Simulation summary

NbSi2CN3 (P3m1)
functional: r2SCAN+rVV10
conventional cell volume (Z = 1): 75.74 Å³

SnSi₃C₄ (#215)
functional: PBE
volume of the unit cell (8 atoms): 94.58 Å³

RuNiSi₂ (#31)
functional: PBE
cell volume (8 atoms): 104.0 Å³

Li₃Co₂Ge₂ (#166)
functional: r²SCAN
unit-cell volume (hexagonal axes): 268.0 Å³
number of formula units Z: 3

La₂Fe₂Al₂C (#12)
functional: MACE-MPA-0 (machine-learned potential)
remark: doubtful: it relaxed to a cell whose proportions differ from the given one's by over 8%
unit-cell volume (Z = 2): 259.1 Å³
volume per atom: 18.51 Å³

Y₂ZnRuO₆ (#19)
functional: r²SCAN
volume of the conventional unit cell (80 atoms): 995.2 Å³
volume per atom: 12.44 Å³

Sc₂Fe₃Ir (#166)
functional: HSE06
remark: doubtful
unit cell volume (hexagonal axes, Z = 3): 284.8 Å³

TaW₂ (#123)
functional: r²SCAN
cell volume V (Z = 2): 98.88 Å³
volume per atom: 16.48 Å³

SiGe5P8 (Pm)
functional: LDA
cell volume V (14 atoms): 303.0 Å³
volume per atom: 21.64 Å³

tetragonal BaTiO₃
functional: HSE06
unit cell volume: 64.55 Å³
number of atoms in the cell: 5
volume per atom: 12.91 Å³

C15 ScCo₂
functional: SevenNet-0 (machine-learned potential)
volume of the conventional unit cell (24 atoms): 324.1 Å³

CaTa₂O₄ (#60)
functional: HSE06
volume of the unit cell (28 atoms): 349.7 Å³